r2SCAN predicts that Ba2TiSnO6 (Fm-3m) has a dNN(Ti–O) of 1.98 Å, a dNN(Sn–O) of 2.08 Å and a dNN(Ba–O) of 2.87 Å.
r2SCAN gives Sr5Pd6P6 (Pmma) a minimum P–P interatomic distance of 2.25 Å, a dNN(Pd–P) of 2.38 Å, a dNN(Sr–Pd) of 3.17 Å and a dNN(Sr–P) of 3.21 Å.
r2SCAN predicts that TiPd5Al2 (I4/mmm) has a dNN(Pd–Al) of 2.58 Å, a minimum Pd–Pd interatomic distance of 2.78 Å and a dNN(Ti–Pd) of 2.78 Å.
r2SCAN+rVV10 gives K3InBr4 (I4/mmm) a dNN(K–Br) of 3.25 Å and a dNN(In–Br) of 3.27 Å.
r2SCAN gives LaCo2PN (Cmcm) a dNN(Co–N) of 1.94 Å, a dNN(Co–P) of 2.32 Å and a dNN(La–N) of 2.55 Å.
r2SCAN+rVV10 predicts that CsBe2SbBr8 (R-3) has a dNN(Be–Br) of 2.09 Å, a dNN(Sb–Br) of 2.82 Å and a dNN(Cs–Br) of 3.79 Å.
r2SCAN+U predicts that V2Si4O11 (P-1) has a dNN(Si–O) of 1.58 Å and a dNN(V–O) of 1.82 Å.
r2SCAN+rVV10 gives NaBiHgCl6 (P-31c) a dNN(Hg–Cl) of 2.68 Å, a dNN(Bi–Cl) of 2.72 Å and a dNN(Na–Cl) of 2.81 Å.
r2SCAN predicts that Sr2AgIn6 (P-3m1) has a dNN(Ag–In) of 2.90 Å and a dNN(Sr–In) of 3.49 Å.
r2SCAN predicts that ordered Ge0.3125Si0.6875 (Cm) has a minimum Si–Si interatomic distance of 2.35 Å and a dNN(Ge–Si) of 2.39 Å.
r2SCAN predicts that Sr3N2 (R-3c) has a dNN(Sr–N) of 2.58 Å.
r2SCAN+rVV10 gives AuAsSe4 (P-1) a dNN(As–Se) of 2.33 Å and a dNN(Au–Se) of 2.48 Å.
r2SCAN predicts that SrCu2Zn (Pmmn) has a dNN(Cu–Zn) of 2.48 Å and a dNN(Sr–Cu) of 3.04 Å.
r2SCAN predicts that ordered Cs0.625Rb0.375F (R-3m) has a dNN(Rb–F) of 2.87 Å and a dNN(Cs–F) of 2.94 Å.
r2SCAN+rVV10 gives K2CuMnSe4 (Fddd) a dNN(Mn–Se) of 2.28 Å, a dNN(Cu–Se) of 2.39 Å and a dNN(K–Se) of 3.37 Å.
r2SCAN+U+rVV10 predicts that Na2Co(H2P2O7)2·4H2O (P21/m) has a dNN(H–O) of 0.96 Å, a dNN(P–O) of 1.50 Å, a dNN(Co–O) of 2.08 Å and a dNN(Na–O) of 2.26 Å.
r2SCAN gives zircon-type ScAsO4 (I41/amd) a dNN(As–O) of 1.68 Å and a dNN(Sc–O) of 2.15 Å.
r2SCAN predicts that CrMnFeGa (F-43m) has a dNN(Cr–Ga) of 2.55 Å, a dNN(Cr–Mn) of 2.55 Å and a dNN(Mn–Fe) of 2.55 Å.
r2SCAN gives Ni2RhSn4 (R-3m) a dNN(Ni–Sn) of 2.56 Å, a dNN(Ni–Rh) of 2.66 Å and a dNN(Rh–Sn) of 2.70 Å.
r2SCAN+rVV10 predicts that Fr3P (P63/mmc) has a dNN(Fr–P) of 3.63 Å.
r2SCAN+rVV10 gives SrSbS2I (P21/m) a dNN(Sb–S) of 2.42 Å, a dNN(Sr–S) of 2.92 Å and a dNN(Sr–I) of 3.25 Å.
r2SCAN+U predicts that Hg2Ni2OF6 (Fd-3m) has a dNN(Ni–F) of 1.99 Å and a dNN(Hg–O) of 2.24 Å.
r2SCAN gives Rb2Pu2O5 (P4/mmm) a dNN(Pu–O) of 2.14 Å and a dNN(Rb–O) of 2.99 Å.
r2SCAN gives NaCrPaS4 (Imma) a dNN(Cr–S) of 2.47 Å, a dNN(Pa–S) of 2.67 Å and a dNN(Na–S) of 2.68 Å.
r2SCAN gives Tc2As3 (P-1) a dNN(Tc–As) of 2.42 Å and a minimum As–As interatomic distance of 2.46 Å.
r2SCAN+rVV10 predicts that RbGa3S5 (P21/c) has a dNN(Ga–S) of 2.22 Å and a dNN(Rb–S) of 3.38 Å.
r2SCAN gives MnRu4Ga3 (I4/mmm) a dNN(Mn–Ru) of 2.59 Å and a dNN(Ru–Ga) of 2.59 Å.
r2SCAN predicts that ordered Hf0.25Zr0.75 (Pmmn) has a dNN(Hf–Zr) of 3.16 Å.
r2SCAN+rVV10 gives K2AuTlO (P21/m) a dNN(Tl–O) of 2.17 Å, a dNN(K–O) of 2.57 Å and a dNN(Au–Tl) of 2.92 Å.
r2SCAN+rVV10 predicts that Li3YAc2Se6 (C2/m) has a dNN(Li–Se) of 2.48 Å, a dNN(Y–Se) of 2.86 Å and a dNN(Ac–Se) of 3.08 Å.
r2SCAN predicts that CuCo2Se4 (C2/m) has a dNN(Co–Se) of 2.35 Å and a dNN(Cu–Se) of 2.51 Å.
r2SCAN predicts that CsKSiF6 (P312) has a dNN(Si–F) of 1.70 Å, a dNN(K–F) of 2.60 Å and a dNN(Cs–F) of 3.03 Å.